First-principles data

2H-TaLiS2, metal: Li | r²SCAN | reduction limit against Li: 1.09 V | capacity for Li of the first step of reduction: 319 mAh/g | oxidation limit against Li: 1.74 V | capacity for Li of the first step of oxidation: 35 mAh/g